{"formula": "BaNiZn2", "sg": "Cmcm", "xc": "DFT-r2SCAN", "phonon energy at which the cumulative resistivity at 77 K reaches 50% of its total [meV]": 10}
{"formula": "orthorhombic HI3Rb4", "sg": "Cmmm", "xc": "vdW-DF3-opt1", "remark": "doubtful: it includes the strain energy of another functional's geometry", "formation enthalpy [eV atom⁻¹]": -1.4}
{"formula": "triclinic C18H34CoN4O14", "sg": "P-1", "xc": "r²SCAN+rVV10", "calculated energy gap [eV]": 1.9}
{"formula": "monoclinic I6LuSb", "sg": "C2", "case": "121Sb Mössbauer spectroscopy", "xc": "r²SCAN+rVV10", "δ(Sb) relative to InSb [mm/s]": -8.46, "Sb quadrupole coupling constant [mm/s]": 0.56, "electric field gradient (EFG) Vzz at antimony nuclei [×10²¹ V/m²]": -1.28, "(Vxx − Vyy)/Vzz at the Sb site": 0.20}
{"formula": "CaCuZn", "sg": "C2/m", "xc": "DFT-r2SCAN", "⟨V_Bader⟩(Ca) [Å^3]": 14.4, "⟨V_Bader⟩(Cu) [Å^3]": 21.8, "⟨V_Bader⟩(Zn) [Å^3]": 22.1}
{"formula": "orthorhombic Au3CaPd", "sg": "Cmcm", "xc": "DFT-r2SCAN", "electric field gradient (EFG) Vzz at calcium nuclei [×10²¹ V/m²]": 2.85, "(Vxx − Vyy)/Vzz at the Ca site": 0.41, "Ca quadrupolar coupling constant CQ (absolute value) [MHz]": 2.81, "frequency of the uppermost Ca NQR line [MHz]": 0.592, "(Vxx − Vyy)/Vzz at the Pd site": 0.98}
{"formula": "Pbca HfO2(001) on P2/c ScTaO4(010)", "xc": "r²SCAN+rVV10", "interface separation energy [J m-2]": 2.89, "shortest distance across the interface [Å]": 2.06, "dipole-induced potential shift at the interface [eV]": 0.86}
{"formula": "orthorhombic V3B4(001) on hexagonal Si3N4(10-10)", "xc": "r²SCAN+rVV10", "remark": "this method failed a lab check: work of separation", "interface separation energy [J m-2]": 3.67}
{"formula": "tetragonal hafnium germanate", "sg": "I4_1/a", "case": "electrons as charge carriers", "xc": "HSE06 + spin-orbit coupling", "thermoelectric power (TEP) at 900 K with doping of 1e+18 per cubic centimetre [μV/K]": -747, "thermoelectric power (TEP) at 900 K with doping of 1e+19 per cubic centimetre [μV/K]": -549, "thermoelectric power (TEP) at 900 K with doping of 1e+20 per cubic centimetre [μV/K]": -352, "thermoelectric power (TEP) at 900 K with doping of 1e+21 per cubic centimetre [μV/K]": -164}
{"formula": "La2Au3ZnSi4", "sg": "P-4m2", "xc": "DFT-r2SCAN", "formation enthalpy [eV atom⁻¹]": -0.6}
{"formula": "hexagonal tricobalt nitride", "sg": "P-6m2", "xc": "PET-OMat-S (machine-learned potential)", "minimum optical phonon frequency ω_min at the Γ point (imaginary modes negative) [cm-1]": 127.2}
{"formula": "monoclinic antimonous sulfate", "sg": "P2_1/c", "xc": "DFT-r2SCAN", "NN S–O separation [Å]": 1.45, "NN Sb–O separation [Å]": 2.02}
{"formula": "Rb4PoO5", "sg": "P-1", "xc": "DFT-r2SCAN", "V/N [A^3/atom]": 20}
{"formula": "monoclinic Bi5CuS8", "sg": "C2", "xc": "DFT-r2SCAN", "a-axis hole mass mh,a [mₑ]": 0.46, "b-axis hole effective mass [mₑ]": 0.63, "mh* (⊥ ab plane) [mₑ]": 3.0}
{"formula": "HfTi2Mn", "sg": "Immm", "xc": "DFT-r2SCAN", "plasma energy [eV]": 3.78, "vF,rms [×10⁵ m/s]": 3.83, "ρλ [×10⁻¹⁶ Ω m²]": 14.1, "lowest free-carrier plasma energy [eV]": 3.46, "largest principal value of ωp [eV]": 4.11, "resistivity–mean free path product along the best axis [×10⁻¹⁶ Ω m²]": 12.1}
{"formula": "monoclinic AsInS", "sg": "P2_1/m", "xc": "DFT-PBEsol", "minimum optical phonon frequency ω_min at the Γ point (imaginary modes negative) [cm-1]": 25.33}
{"formula": "orthorhombic MnNa2Se2", "sg": "Ibam", "xc": "r²SCAN+rVV10 shifted to the HSE06 gap", "refractive index n (λ → ∞)": 2.18, "high-frequency dielectric constant": 4.75, "n(589 nm)": 2.32, "birefringence in the long-wavelength limit": 0.126, "birefringence at 589 nm": 0.156, "νd": 11}
{"formula": "orthorhombic GaHoO3", "sg": "Pnma", "xc": "DFT-r2SCAN", "u_rms(O) along a at 298 K [Å]": 0.070, "b-axis RMS displacement of O at 298 K [Å]": 0.073, "rms displacement of O along c at 298 K [Å]": 0.071}
{"formula": "CeSiO4", "sg": "I41/amd", "case": "Y on Ce's site", "xc": "r²SCAN with HSE06 band edges", "remark": "further charges may be stable", "E(-1/0) - E_VBM [eV]": 0.50, "E_CBM - E(-1/0) [eV]": 2.68}
{"formula": "monoclinic C6H5FN2O", "sg": "P2_1/c", "xc": "r²SCAN+rVV10", "effective mass of holes in a direction inclined at 17° to [101] [mₑ]": 1.8, "hole effective mass at 24° from the normal to the bc plane [mₑ]": 5.2, "b-axis hole effective mass [mₑ]": 10}
{"formula": "a-Si0.61Y0.39O1.119N0.457", "xc": "DFT-r2SCAN", "remark": "a learned potential made the glass", "εs": 11.545}
{"formula": "tetragonal ordered Cd0.5Zn0.5Se2C2N2", "sg": "I-4", "xc": "DFT-r2SCAN", "elastic stiffness C16 [GPa]": -0.3}
{"formula": "Cs2KWF6", "sg": "R-3m", "xc": "DFT-HSE06", "magnitude of the largest W magnetic moment within atomic spheres [μ_B]": 1.50}
{"formula": "HgTeCl", "sg": "C2/m", "xc": "r²SCAN+rVV10", "layer exfoliation energy [meV/Å^2]": 25.6, "E_exf per atom [meV per atom]": 139, "monolayer E_vac − E_VBM [eV]": 5.60}